DFT results

| compound | space group | method | result |
|---|---|---|---|
| Mg2CdCu3O6 | R32 | MACE-MPA-0 (machine-learned potential) | unit cell volume (hexagonal axes, Z = 3) 429.4 Å³; volume per atom 11.93 Å³ |
| CsNaPo | P4/nmm | r2SCAN | unit cell volume 259.7 Å³; number of formula units Z 2 |
| palladium tin arsenide Pd₈Sn₂As | P4/mmm | r2SCAN | unit cell volume 177.5 Å³; number of formula units Z 1 |
| aluminum indium selenide AlInSe₂ | Cm | BEEF-vdW | unit cell volume 195.6 Å³; number of formula units Z 2 |
| sodium lithium tantalum oxide NaLi₂TaO₄ | C2/m | BLYP | unit cell volume (Z = 2) 191.0 Å³ |
| SiWO₅ | C2/c | SCAN+rVV10 | unit cell volume (28 atoms) 344.0 Å³ |
| lanthanum palladium antimonide LaPd₆Sb | P4/mmm | MACE-MPA-0 (machine-learned potential) | unit cell volume (Z = 1) 142.8 Å³ |
| Cd₂Hg₂SSe₃ | P3m1 | WC | unit cell volume 221.8 Å³; number of formula units Z 1 |
| SrAgBi | P63mc | HISS | unit cell volume (6 atoms) 179.7 Å³ |
| intermetallic V₃Mo₂Ru | Cmmm | r2SCAN | unit cell volume 335.0 Å³; number of formula units Z 4 |
| chromium titanium fluoride CrTiF₈ | I4/mcm | r2SCAN+U+rVV10 | unit cell volume 598.8 Å³; number of formula units Z 4 |
| yttrium scandium indium nitride Y₂Sc₂InN₅ | R3m | MACE-MPA-0 (machine-learned potential) | unit cell volume (hexagonal axes, 30 atoms) 393.0 Å³ |